| crystal | symmetry | system | functional | result |
|---|---|---|---|---|
| NaZnSiO3(OH) | P212121 | electrons | r2SCAN+SOC | Seebeck coefficient α for a doping density of 1e+18/cm³ at 300 K -392 μV/K; Seebeck coefficient α for a doping density of 1e+19/cm³ at 300 K -202 μV/K; Seebeck coefficient α for a doping density of 1e+20/cm³ at 300 K -63 μV/K |
| Rb3Sc3TiSe8 | R-3m | - | r2SCAN+SOC | spin splitting of the valence band 0.00 meV; spin-splitting parameter α of the valence band 0.00 eV Å; SOC-induced conduction-band spin splitting 0.00 meV; spin-splitting coefficient α for conduction electrons 0.00 eV Å |
| Ta2NiBa3O9 | P-3m1, No. 164 | - | r2SCAN+U | maximum sphere-projected spin moment 1.74 μ_B |
| Sc4Sb2PSe | P2/m, No. 10 | - | r²SCAN | electron occupation of the 3d subshell per scandium atom 1.8; DOS-weighted average of E − EF over occupied Sc 3d states -2.86 eV; electron occupation of the 5s subshell per antimony atom 1.6; DOS-weighted average of E − EF over occupied Sb 5s states -9.70 eV; electron occupation of the 5p subshell per antimony atom 4.0; DOS-weighted average of E − EF over occupied Sb 5p states -2.79 eV |